Hf2GaSi in P21/m | r²SCAN | volume of the unit cell 141.4 Å³ | number of atoms in the cell 8 | volume per atom 17.67 Å³
Fe13Co3 in P4/mmm | r²SCAN | conventional cell volume 183.7 Å³ | number of formula units Z 1
Sn2ZnHgSb4 in I-4, tetragonal | HSE | unit cell volume (16 atoms) 531.1 Å³ | volume per atom 33.19 Å³
strontium titanium trioxide in R3m, rhombohedral | GGA-PBE | unit cell volume (hexagonal axes, Z = 3) 185.0 Å³
VSiB in Cmcm, orthorhombic | GGA-PBE | unit cell volume 121.3 Å³ | number of atoms in the cell 12
Bi2ZnCuY2O2 in P-4m2, tetragonal | HSE | volume of the conventional unit cell 160.4 Å³ | number of atoms in the cell 8 | volume per atom 20.05 Å³
Ag3CuRu4 in R-3m, rhombohedral | GGA-PBE | volume of the conventional unit cell (hexagonal axes, 24 atoms) 361.2 Å³ | volume per atom 15.05 Å³
Cd4Se2STe in Pm, monoclinic | PET-OMat-S (machine-learned potential) | volume of the conventional unit cell 243.5 Å³ | number of formula units Z 1
Cu3NiSe4 in P-43m | GGA-PBEsol | volume of the unit cell (Z = 1) 152.2 Å³
Sr3In2Cu2O5Se2 in I4/mmm | SevenNet-l3i5 (machine-learned potential) | volume of the conventional unit cell (Z = 2) 483.6 Å³
CdAl in R-3m | PET-MAD-S 1.6 (machine-learned potential) | unit cell volume (hexagonal axes, Z = 3) 113.6 Å³ | volume per atom 18.94 Å³
wurtzite magnesium selenide | r²SCAN | volume of the conventional unit cell (4 atoms) 105.2 Å³ | volume per atom 26.30 Å³
zinc titanium nitride in P3m1, trigonal | HSE | volume of the unit cell (Z = 1) 42.16 Å³
scandium(III) fluoride in Pnma, orthorhombic | r²SCAN+rVV10 | unit cell volume 167.4 Å³ | number of formula units Z 4
Mn2Co2ZnO8 in C2, monoclinic | PBE+U | unit cell volume (52 atoms) 590.7 Å³ | volume per atom 11.36 Å³
Pb5SSe2Te2 in R3m | LDA | unit-cell volume (hexagonal axes) 852.3 Å³ | number of atoms in the cell 30